DFT results

| Crystal | Symmetry | Functional | Result |
|---|---|---|---|
| BaSr2CrO5 | #140 | r2SCAN+U | formation energy relative to the convex hull 0.0 meV/atom; crystal density 5.30 g cm⁻³ |
| Sr2TaVO6 | #87 | r2SCAN+U | formation energy relative to the convex hull 0.0 meV/atom; crystal density 6.71 g cm⁻³; energy of formation including the spin-orbit interaction -3.247 eV per atom |
| KAg2AsCl6 | R3 | r2SCAN+rVV10 | formation energy relative to the convex hull 62 meV/atom; crystal binding energy relative to isolated atoms 2.85 eV per atom; crystal density 3.51 g cm⁻³ |
| Ac6NpO12 | #148 | DFT (r2SCAN) | formation energy relative to the convex hull 0.0 meV/atom; crystal binding energy relative to isolated atoms 6.75 eV per atom; crystal density 8.58 g cm⁻³; energy of formation including the spin-orbit interaction -3.628 eV per atom |